First-principles data

We ran r2SCAN+U on GaCrTaO6 [P42nm] and found that its m*_DOS (electrons) is 4.8 m0, its effective conduction band density of states (300 K) is 2.7e+20 cm^-3, its energy offset of the next same-spin conduction band is 0.00 eV, its opposite-spin CB edge relative to the overall CB minimum is 1.76 eV, its valence-band hole effective mass is 2.6 m0 and its m_h* (DOS) is 2.2 m0. We ran WC on Sr2Lu2Cu2SeS5 [Cm, #8] and found that its CBM effective mass is 0.57 m0. We ran G0W0+BSE on HgAlBr4 [P-1, #2] and found that its binding energy of the lowest zero-momentum exciton is 0.783 eV, its excitation energy of the lowest-lying bright excitonic state is 3.621 eV and its refractive index at 589 nm including excitonic effects is 2.036. When cubic BaSnO3 is calculated with DFT (r2SCAN), the unit cell dimension a is 4.131 Å, the volumetric mass density is 7.160 g/cm3, the mean nearest-neighbour (NN) spacing is 2.237 Å and the average bond length from Sn to its 6 closest atoms is 2.066 Å. Measurements on it find a = 4.116 Å (cubic perovskite) and a density of 7.24 g/cm³ (cubic, 298 K). We ran r2SCAN+rVV10 on Na3Ce2ZrSe6 [C2/m] and found that its CBM effective mass is 0.78 m0. When CaAg2Te2 [P-3m1, #164] is calculated with PET-OMat-S (machine-learned potential), the elastic tensor component C11 is 61.80 GPa, the elastic tensor component C12 is 34.20 GPa, the elastic tensor component C13 is 30.48 GPa, the elastic tensor component C33 is 60.70 GPa and the elastic tensor component C44 is -0.62 GPa. We ran DFT (r2SCAN) on K2Ru(NO)(NO2)2Cl3 [P2_1/m, #11] and found that its K/G is 2.43, its longitudinal sound velocity v_L is 3.13 km s⁻¹, its transverse speed of sound is 1.61 km s⁻¹, its average sound velocity is 1.81 km s⁻¹, its θ_Debye is 202 K and its theoretical minimum κ_L is 0.50 W m-1 K-1. We ran DFT (r2SCAN) on ZrCoIrAl [F-43m, #216] and found that its partial DOS of Zr 4d states at E_F per eV and Zr atom is 0.29, its partial DOS of Co 3d states at E_F per eV and Co atom is 0.25, its partial DOS of Ir 5d states at E_F per eV and Ir atom is 0.24 and its partial DOS of Al 3p states at E_F per eV and Al atom is 0.23. When NiPtTaO6 [P42nm] is calculated with r2SCAN+U, the site-projected magnetic moment of Ni is 1.74 μ_B and the site-projected magnetic moment of Pt is 0.27 μ_B. When LiNO3 [R32] is calculated with DFT (PBEsol), the frequency of the lowest Γ-point optical mode (negative values denote imaginary frequencies) is 130.1 1/cm. When CuScSnS3 [Cmc21] is calculated with DFT (r2SCAN), the energy above the convex hull is 31 meV atom⁻¹, the cohesive energy is 4.47 eV per atom, the volumetric mass density is 4.39 g/cm3 and the energy of formation including the spin-orbit interaction is -1.123 eV per atom. We ran DD-RSH-CAM on interstitial hydrogen (H_i) in Sr3SnAs4 [Pnma, #62] and found that its (1+/1-) CTL above the VBM is 0.59 eV and its (1+/1-) CTL below the CBM is 0.59 eV. We ran DFT (r2SCAN) on Sr2Cd2In6O12Te [Fmm2, #42] (remark: doubtful) and found that its hole conductivity effective mass (directional harmonic mean) is 7.234 m0. We ran Meep, on r2SCAN with the gap of HSE06 on TmWB4 [Pbam, #55] and found that its wire grid polariser extinction ratio (ER) at 248 nm is 40.0 dB and its TM transmittance of the wire grid at 248 nm is 42 %. When double perovskite Cs2NaScCl6 is calculated with r2SCAN+rVV10 shifted to the HSE06 gap, the refractive index in the long-wavelength limit is 1.71, the optical permittivity ε_opt is 2.93, the index of refraction at 589 nm is 1.74, the Abbe no. is 39, the lowest photon energy with direct absorption coefficient α_dir ≥ 1 μm⁻¹ is 5.66 eV and the calculated absorption onset relative to the band gap is 0.12 eV. When KTmCl4 [C2/c] is calculated with r2SCAN+rVV10, the formation energy per atom is -2.57 eV per atom.